Computed values

We ran r²SCAN on N₄SiSr₂Zn₂ (#14) and found that its volume of the conventional unit cell (72 atoms) is 1000 Å³.
When Co (Fm-3m) is calculated with GGA-PBEsol, the volume of the conventional unit cell is 41.62 Å³ and the number of atoms in the cell is 4.
We ran PET-OMat-S (machine-learned potential) on AlGaO₃ (#161) and found that its unit cell volume (hexagonal axes) is 281.5 Å³ and its number of atoms in the cell is 30.
When Ag₄BaS₃ (#2) is calculated with r2SCAN+rVV10, the cell volume (16 atoms) is 363.4 Å³ and the volume per atom is 22.71 Å³.
When Ta3FePt (Cmme) is calculated with EAM (force field), the unit cell volume is 643.6 Å³ and the number of atoms in the cell is 40.
When CdHg₂S₅Zn₂ (#160) is calculated with GGA-PBEsol, the conventional cell volume (hexagonal axes) is 679.7 Å³, the number of formula units Z is 3 and the volume per atom is 22.66 Å³.
We ran MACE-MPA-0 (machine-learned potential) on CoNi4Si10 (Immm) and found that its unit cell volume is 399.7 Å³, its number of formula units Z is 2 and its volume per atom is 13.32 Å³.
We ran GGA-PBEsol on F₆NaP (#225) (remark: doubtful) and found that its unit-cell volume (Z = 4) is 477.8 Å³.
We ran r²SCAN on B₁₂Ba₂LiNaSe₂ (#12) and found that its cell volume V (72 atoms) is 1077 Å³ and its volume per atom is 14.96 Å³.
When CLi (#71) is calculated with MS1, the volume of the conventional unit cell is 91.92 Å³ and the number of atoms in the cell is 8.
When Pd₅Ru (#189) is calculated with r²SCAN (remark: doubtful: two programs disagree under PBEsol), the conventional cell volume is 88.09 Å³ and the number of formula units Z is 1.
We ran GGA-PBEsol on Mg₂NSc₆ (#225) and found that its cell volume V is 740.8 Å³ and its number of formula units Z is 4.
We ran r²SCAN on Ru₆TaTi₅ (#71) and found that its volume of the conventional unit cell is 351.1 Å³, its number of formula units Z is 2 and its volume per atom is 14.63 Å³.
When AgBaLiSe₄V (#82) is calculated with PET-OMat-S (machine-learned potential), the volume of the conventional unit cell (16 atoms) is 427.7 Å³ and the volume per atom is 26.73 Å³.
We ran GGA-PBE on Ga4PN3 (P-43m) and found that its cell volume is 110.6 Å³, its number of formula units Z is 1 and its volume per atom is 13.83 Å³.
We ran RPBE on Pb₃Zn (#221) and found that its cell volume V (Z = 1) is 120.6 Å³.
When S₂Y₃Zn (#71) is calculated with r²SCAN, the unit cell volume is 268.6 Å³, the number of atoms in the cell is 12 and the volume per atom is 22.38 Å³.
When InCl3 (C2/m) is calculated with r2SCAN+D4, the unit-cell volume (16 atoms) is 430.2 Å³.
We ran r²SCAN on GeSb2S4 (I-4m2) and found that its conventional cell volume is 321.7 Å³ and its number of formula units Z is 2.
We ran r²SCAN on AlAu₇ (#225) and found that its unit cell volume (Z = 4) is 551.0 Å³.
When MoNb₂Ti (#216) is calculated with r²SCAN, the cell volume is 270.5 Å³ and the number of atoms in the cell is 16.
We ran r²SCAN on Ba₂FeO₆Ti (#160) and found that its conventional cell volume (hexagonal axes) is 795.6 Å³ and its number of formula units Z is 6.
When AlInY₃Zn (#139) is calculated with GGA-PBEsol, the cell volume is 561.0 Å³, the number of atoms in the cell is 24 and the volume per atom is 23.37 Å³.
When MnMoN (#43) is calculated with PET-OMat-S (machine-learned potential), the unit cell volume is 267.2 Å³ and the number of formula units Z is 8.